Simulation summary

Formula & Symmetry & Functional & Remark & Bulk elastic modulus [GPa] \\
\hline
F4 Si1 & Pbcn, #60 & r2SCAN & - & 8 \\
Bi1 In2 Na1 & P4/mmm, #123 & r2SCAN & - & 37 \\
Mn2 Zn1 Zr3 & P4/mmm, #123 & PBEsol & - & 141 \\
Tm2Os3Ga10 & P4/mbm & r2SCAN & - & 144 \\
Ir4 Mg1 Y1 & F$\bar{4}$3m, #216 & r2SCAN & - & 211 \\
Ag2 F3 & C2/c, #15 & r2SCAN & - & 53 \\
Ni4 Sc1 Si1 & Cmmm, #65 & r2SCAN & - & 184 \\
PdGeTe & P213 & r²SCAN+rVV10 & - & 101 \\
In4 Ni4 Sr3 & I$\bar{4}$3m, #217 & PBEsol & - & 68 \\
Cs1 Na1 O1 & P4/nmm, #129 & LDA & doubtful: it relaxed to a cell whose proportions differ from the given one's by over 8% & 32 \\
B6 Ba1 Ni12 & R$\bar{3}$m, #166 & r2SCAN & - & 173 \\
Ca2ZnAl & Amm2 & r2SCAN & - & 34 \\
Ba2 Cu1 Ni1 P2 & P$\bar{6}$m2, #187 & r2SCAN & - & 69 \\
Au5 Ba3 Mg1 & Pmmn, #59 & r2SCAN & - & 46 \\
As3 Bi1 Te6 & P2$_{1}$/m, #11 & PET-MAD-S 1.6 (machine-learned potential) & - & 13 \\
Rh1 Y1 Zn4 & F$\bar{4}$3m, #216 & r2SCAN & - & 120 \\
Ag3 Mn2 & P4/m, #83 & r2SCAN & - & 97 \\
Ge2 Mg1 O8 Sr3 & P$\bar{3}$m1, #164 & r2SCAN & - & 102 \\
NiAs-type ZrTe & - & r2SCAN & - & 99 \\
Ga2 Ni3 Sc1 & P6$_{3}$/mmc, #194 & PBEsol & - & 150 \\
Cu1 Li2 & P4/mmm, #123 & PBEsol & - & 35 \\
As2 Ga1 Na1 Sr4 Te3 & Cccm, #66 & r²SCAN+rVV10 & - & 39 \\
Ba1 La1 Sr1 Te4 Zn1 & P2/m, #10 & PET-OMat-S (machine-learned potential) & - & 30 \\
Ca3Ni4Sn4 & I-43m & r2SCAN & - & 80 \\
F6 Ga1 Nb1 & P312, #149 & r2SCAN & - & 11 \\
C$_{12}$H$_{16}$N$_{6}$O$_{10}$ & P$\bar{1}$, #2 & r²SCAN+rVV10 & - & 32 \\
Ga1 Li1 Ni1 Ru1 & F$\bar{4}$3m, #216 & PBEsol & - & 160 \\
O5 Sb5 Sc9 & P4/n, #85 & r²SCAN+rVV10 & - & 99 \\
Br4 Ga5 La10 & I4/mcm, #140 & r²SCAN+rVV10 & - & 47 \\
TaPd & P4/nmm & PBEsol & - & 228 \\
HfPdSi & Pnma & r2SCAN & - & 181 \\
Sc2 Se3 & R$\bar{3}$c, #167 & LDA & - & 77 \\